Computed values

crystal	space group	system	method	remark	mean sizes of spin moments in atomic spheres without the 4f moments of Ho (Gd) [μB]
GdHoTi2O7	Fd-3m, #227	random alloy	DFT (r2SCAN)	The cell didn't keep the structure that is given, since the atoms of one kind of site moved 0.10 Å together, so its values are those of a distorted form	6.83